{"formula": "Y2Bi2O", "sg": "C2/m", "xc": "r2SCAN+rVV10", "4d-projected electron count per Y site in the occupied bands": 1.7, "barycentre of the filled part of the Y 4d band referenced to the Fermi energy [eV]": -3.48, "6s-projected electron count per Bi site in the occupied bands": 1.7, "barycentre of the filled part of the Bi 6s band referenced to the Fermi energy [eV]": -11.03, "6p-projected electron count per Bi site in the occupied bands": 3.6, "barycentre of the filled part of the Bi 6p band referenced to the Fermi energy [eV]": -2.53}
{"formula": "Mn4Co2GeSi", "sg": "P-4m2", "xc": "DFT (r2SCAN)", "3d-projected electron count per Mn site in the occupied bands": 5.8, "barycentre of the filled part of the Mn 3d band referenced to the Fermi energy [eV]": -3.12, "3d-projected electron count per Co site in the occupied bands": 8.0, "barycentre of the filled part of the Co 3d band referenced to the Fermi energy [eV]": -2.12, "4s-projected electron count per Ge site in the occupied bands": 1.5, "barycentre of the filled part of the Ge 4s band referenced to the Fermi energy [eV]": -10.13}
{"formula": "Rb5LaO4", "sg": "Pmmn", "xc": "r2SCAN+rVV10", "4p-projected electron count per Rb site in the occupied bands": 5.9, "VBM-referenced center of mass of the occupied Rb 4p partial DOS [eV]": -10.83, "5d-projected electron count per La site in the occupied bands": 1.5, "VBM-referenced center of mass of the occupied La 5d partial DOS [eV]": -1.29, "4f-projected electron count per La site in the occupied bands": 0.2, "VBM-referenced center of mass of the occupied La 4f partial DOS [eV]": -0.86}
{"formula": "NaLi2Ni(CO3)(PO4)", "sg": "P21", "xc": "r2SCAN+U", "2p-projected electron count per O site in the occupied bands": 5.0, "VBM-referenced center of mass of the occupied O 2p partial DOS [eV]": -3.16}
{"formula": "CaCuAgIn", "sg": "F-43m", "xc": "DFT (r2SCAN)", "3d-projected electron count per Cu site in the occupied bands": 9.8, "barycentre of the filled part of the Cu 3d band referenced to the Fermi energy [eV]": -2.75, "4d-projected electron count per Ag site in the occupied bands": 9.8, "barycentre of the filled part of the Ag 4d band referenced to the Fermi energy [eV]": -5.20, "5s-projected electron count per In site in the occupied bands": 1.5, "barycentre of the filled part of the In 5s band referenced to the Fermi energy [eV]": -5.64}
{"formula": "TlCaP3O9", "sg": "P-6c2", "xc": "DFT (r2SCAN)", "6s-projected electron count per Tl site in the occupied bands": 2.0, "VBM-referenced center of mass of the occupied Tl 6s partial DOS [eV]": -2.11, "6p-projected electron count per Tl site in the occupied bands": 0.4, "VBM-referenced center of mass of the occupied Tl 6p partial DOS [eV]": -3.30, "3p-projected electron count per P site in the occupied bands": 1.1, "VBM-referenced center of mass of the occupied P 3p partial DOS [eV]": -6.06}
{"formula": "FePO4·H2O", "sg": "C2/c", "xc": "r2SCAN+U", "3d-projected electron count per Fe site in the occupied bands": 5.6, "VBM-referenced center of mass of the occupied Fe 3d partial DOS [eV]": -6.07, "1s-projected electron count per H site in the occupied bands": 0.4, "VBM-referenced center of mass of the occupied H 1s partial DOS [eV]": -7.90, "3p-projected electron count per P site in the occupied bands": 1.0, "VBM-referenced center of mass of the occupied P 3p partial DOS [eV]": -5.20}
{"formula": "ordered SnI1.5Br0.5", "sg": "P-3m1", "xc": "r2SCAN+rVV10", "5s-projected electron count per Sn site in the occupied bands": 2.0, "VBM-referenced center of mass of the occupied Sn 5s partial DOS [eV]": -5.42, "5p-projected electron count per Sn site in the occupied bands": 1.6, "5p-projected electron count per I site in the occupied bands": 5.2, "VBM-referenced center of mass of the occupied I 5p partial DOS [eV]": -2.15, "4p-projected electron count per Br site in the occupied bands": 5.4}
{"formula": "Ag3NbF8", "sg": "C222", "xc": "r2SCAN+rVV10", "4d-projected electron count per Ag site in the occupied bands": 9.9, "VBM-referenced center of mass of the occupied Ag 4d partial DOS [eV]": -1.52, "4d-projected electron count per Nb site in the occupied bands": 2.2, "VBM-referenced center of mass of the occupied Nb 4d partial DOS [eV]": -7.10, "2p-projected electron count per F site in the occupied bands": 5.6, "VBM-referenced center of mass of the occupied F 2p partial DOS [eV]": -5.18}
{"formula": "RbClO3", "sg": "R3m", "xc": "DFT (r2SCAN)", "4p-projected electron count per Rb site in the occupied bands": 6.0, "VBM-referenced center of mass of the occupied Rb 4p partial DOS [eV]": -8.55, "3p-projected electron count per Cl site in the occupied bands": 2.4, "VBM-referenced center of mass of the occupied Cl 3p partial DOS [eV]": -6.66, "2p-projected electron count per O site in the occupied bands": 4.8, "VBM-referenced center of mass of the occupied O 2p partial DOS [eV]": -2.65}
{"formula": "HfTiNbPd", "sg": "P4mm", "xc": "DFT (r2SCAN)", "5d-projected electron count per Hf site in the occupied bands": 3.0, "barycentre of the filled part of the Hf 5d band referenced to the Fermi energy [eV]": -2.02, "3d-projected electron count per Ti site in the occupied bands": 2.8, "barycentre of the filled part of the Ti 3d band referenced to the Fermi energy [eV]": -1.43, "4d-projected electron count per Nb site in the occupied bands": 4.5, "barycentre of the filled part of the Nb 4d band referenced to the Fermi energy [eV]": -1.52}
{"formula": "Sr2Cu3AuGe4", "sg": "P-4m2", "xc": "DFT (r2SCAN)", "4p-projected electron count per Ge site in the occupied bands": 3.3, "barycentre of the filled part of the Ge 4p band referenced to the Fermi energy [eV]": -2.85}